Crystal  Space group  Case  Theory  Remark  Result
scheelite-type potassium pertechnetate  -  Mo dopant on a Tc site (Mo_Tc)  r²SCAN with HSE06 band edges  further charges may be stable  no. of unpaired electrons for defect charge +1 0.00; no. of unpaired electrons for defect charge 0 1; no. of unpaired electrons for defect charge -1 0.00
amorphous Al20.7Y9.2Si8.4O61.7  -  -  r²SCAN+rVV10  a learned potential made the glass  specific mass 3.46 g/cc
amorphous Sb15Si14Se71  -  -  r²SCAN+rVV10  a learned potential made the glass; its conductivities tend to be high  Cahill–Pohl κ_min at room temperature 0.25 W/mK; Cahill-Pohl minimum thermal conductivity at high temperature 0.26 W/mK; longitudinal acoustic (LA) sound velocity vLA 2.18 km/s; transverse elastic wave velocity 1.15 km/s
BiAg6Li11NaSb5  P-4m2, No. 115  -  r²SCAN with the gap of HSE06, with independent particles  -  k (film, λ = 365 nm) 2.45; Re(ñ) of the film at 365 nm 4.01
VN2S6  R3, No. 146  +2.25% biaxial strain in the (0001) plane, other dimensions held  HISS  -  calculated band gap 0.0 eV
Rh3ZrB  Pm-3m, No. 221  -  DFT (PBEsol)  -  calculated band gap 0.0 eV
Na2BrF8  C2/m, No. 12  -  DFT (r2SCAN)  -  distance between the nearest bromine and fluorine atoms 1.86 angstrom; shortest F–F distance 2.00 angstrom; distance between the nearest sodium and fluorine atoms 2.24 angstrom
Ti6CuGa2  P-62m  (10-10) surface, 12.6 Å film  DFT (r2SCAN)  -  γ_surf 2.2 J m-2